Computed values

DFT-PBEsol run on SnTi3 (Pm-3m, #221), Cd(Sn) defect, substitution level 1/8 finished: density of states N(E) averaged over approximately EF ± 0.4 eV = 1.439 states/eV per atom
SG4 run on Al3PdCa2SrGe2 (Amm2, #38) finished: density of states N(E) averaged over approximately EF ± 0.4 eV = 0.405 states/eV per atom, alloy formation enthalpy from the P-62m parent compounds Ca3PdAl3Ge2 and Sr3PdAl3Ge2 = 5.226 meV atom⁻¹
DFT-PBEsol run on Ba4Pd3 (I-43d), neutral Pd vacancy, 28-atom cell finished: density of states N(E) averaged over approximately EF ± 0.4 eV = 0.577 states/eV per atom
HSEsol run on PdNi2Si3 (P4mm), Sb substituting for Si (site 1 of 6), 1 in 24 finished: density of states N(E) averaged over approximately EF ± 0.4 eV = 0.266 states/eV per atom
DFT-r2SCAN run on CoNi2Ag3Sn6 (Pm), on the lattice of CoNi2Ag3Al6 finished: density of states N(E) averaged over approximately EF ± 0.4 eV = 0.395 states/eV per atom
SCAN+rVV10 run on MoTaSe2Te2 (P3m1, #156), V(Mo)× defect (next to 3 Se and 3 Te), supercell of 36 atoms finished: density of states N(E) averaged over approximately EF ± 0.4 eV = 0.484 states/eV per atom, spin polarization P close to the Fermi level = 12.93 %
DFT-r2SCAN run on SrNbO2 (C2/m), on the lattice of SrVO2 finished: density of states N(E) averaged over approximately EF ± 0.4 eV = 0.538 states/eV per atom
OFR2 run on D022 tantalum trialuminide (I4/mmm, #139), substitutional vanadium on the Ta site, substitution level 1/9 finished: density of states N(E) averaged over approximately EF ± 0.4 eV = 0.189 states/eV per atom